Simulation summary

Task: estimate the r2SCAN meta-GGA result for a neutral vacancy on the F sublattice (V_F) in Cs2NaWF6 in Fm-3m (supercell of 30 atoms).
Answer: max. displacement of host atoms 0.651 Å